compound, space group, method, remark, result
GaPbO3, No. 162, PBEsol, -, unit cell volume 159.4 Å³; number of formula units Z 2; volume per atom 15.94 Å³
Mg3Hf5ZrIn3, P-1, PET-OMAD-S (machine-learned potential), -, unit cell volume (Z = 1) 249.1 Å³
SnGeSi4, No. 119, WC, -, unit cell volume 271.4 Å³; number of formula units Z 2
CaIrSi3, No. 107, PBEsol+U, -, unit cell volume (10 atoms) 171.3 Å³
AgTe2I, No. 14, r2SCAN+D3, -, unit cell volume 539.7 Å³; number of atoms in the cell 16; volume per atom 33.73 Å³
LuCo, No. 194, r2SCAN, -, unit cell volume (Z = 2) 77.52 Å³
BaSrPbRuO6, No. 216, PBEsol, not the ground state, unit cell volume 577.6 Å³; number of formula units Z 4; volume per atom 14.44 Å³
ThFe2Ge2, I4/mmm, r2SCAN, -, unit cell volume 176.4 Å³; number of atoms in the cell 10; volume per atom 17.64 Å³